formula, symmetry, functional, remark, result
thorium manganese nickel germanide (ThMnNiGe2), "I-4m2, tetragonal", r2SCAN meta-GGA, -, net magnetisation 4.04 μB per formula unit
bismuth magnesium titanium oxide (Bi2MgTiO6), "P21/c, monoclinic", r2SCAN+rVV10, -, total spin moment per formula unit 0.00 μB
lutetium copper indium oxide (Lu3Cu5In2O10), "C2/m, monoclinic", r2SCAN meta-GGA, -, magnetic moment 0.00 μB/formula unit
LiMoO2(AsO4), Pna21, r2SCAN meta-GGA, -, total magnetic moment 0.00 μB/formula unit
L10 NiPd, -, r2SCAN meta-GGA, -, net magnetisation 1.21 μB per formula unit
cadmium copper fluoride (CdCuF4), "I4/mcm, tetragonal", DFT (PBE), other calculations of this phase find no net moment, magnetic moment 1.00 μB/formula unit
MoI2F6, "Fmmm, orthorhombic", optB86b-vdW, -, net magnetic moment 0.00 μB/formula unit
VMnIrRh intermetallic, "Pmmm, orthorhombic", DFT (PBEsol), doubtful, net moment 1.63 μB/formula unit
FeAlTa2O8, P2/m, r2SCAN+U, -, total magnetic moment per formula unit 0.00 μB
Hf4Ta2ReC3N2, "P63/mmc, hexagonal", r2SCAN meta-GGA, -, net moment 0.00 μB/formula unit
radium gadolinium oxide (RaGd2O4), "Pnma, orthorhombic", r2SCAN meta-GGA, -, total spin moment 0.00 μB per formula unit
KMn4AsSe3, "Pm, monoclinic", HSE06 hybrid DFT, -, net magnetic moment 0.00 μB/formula unit